First-principles data

crystal & symmetry & case & theory & remark & result & measured \\
\hline
Sr-122 & #139 & - & LAK & - & spin moment at the Fe site 3.12 μB & ordered moment 0.94 μB (for Fe) \\
TiZrThO$_6$(010) & #8 & 3.9 Å film & HISS & - & calculated band gap E$_g$ 6.22 eV & - \\
BiCdSrK$_2$Sb & #26 & - & r2SCAN+rVV10 & - & K 3p orbital occupancy per atom 6.0; potassium 3p band centre (filled states only, valence band top at zero) -15.07 eV; Cd 4d orbital occupancy per atom 10; cadmium 4d band centre (filled states only, valence band top at zero) -8.73 eV; Bi 6s orbital occupancy per atom 1.8; bismuth 6s band centre (filled states only, valence band top at zero) -10.15 eV & - \\
Sn$_2$PbBaTe$_4$ & #10 & - & r2SCAN+rVV10 & - & distance to the convex hull 51 meV atom⁻¹; cohesive energy of the solid 3.53 eV atom⁻¹; ρ 6.42 g/cm³; ΔE$_f$ with SOC -0.712 eV atom⁻¹ & - \\
tricalcium tungstate & #148 & substitutional samarium on the calcium site & r2SCAN with HSE06 band edges & further charges may be stable & N$_{unpaired}$ (excluding 4f, q = +1) 0.00; N$_{unpaired}$ (excluding 4f, q = 0) 1 & - \\
ScMnPt2 & Pmmm & - & r2SCAN & - & Sc 3d orbital occupancy per atom 1.9; centroid of the occupied Sc 3d PDOS (E$_F$ = 0) -3.08 eV; Mn 3d orbital occupancy per atom 5.4; centroid of the occupied Mn 3d PDOS (E$_F$ = 0) -3.58 eV; Pt 5d orbital occupancy per atom 9.1; centroid of the occupied Pt 5d PDOS (E$_F$ = 0) -3.76 eV & - \\
wolframite-type indium vanadate(11$\bar{1}$) & #13 & terminated by 2 O over O, from the bulk band edges & r2SCAN & - & surface electron affinity (EA) 5.54 eV & - \\
Ir$_6$Mn$_2$B & #225 & - & r2SCAN & - & V$_{zz}$ at the Mn nucleus -0.55 ×10²¹ V/m²; quadrupole asymmetry parameter for manganese 0.00; magnitude of the Mn quadrupole coupling constant 4.38 MHz; Mn NQR frequency ν$_{NQR}$ (highest line) 1.31 MHz; V$_{zz}$ at the B nucleus 0.02 ×10²¹ V/m² & - \\
monolayer MoSe$_2$ stacked on monolayer BiClTe & - & - & HSE06 with r2SCAN's spin-orbit shift & - & calculated bandgap of MoSe$_2$ 1.79 eV & - \\
ZnPd$_2$V & #123 & - & PET-OMAD-S (machine-learned potential) & - & B$_0$ 179 GPa & - \\
niobium indium carbide MAX phase(0001) & - & terminated by In over Nb & r2SCAN & - & workfunction 4.08 eV & - \\
VHf$_2$Si$_2$Ge & #65 & - & PBEsol+DMFT & - & maximum long-time d-shell magnetic moment in the paramagnetic phase 0.541 μB; maximum equal-time d-shell moment 1.901 μB; QP mass enhancement 1.244 & - \\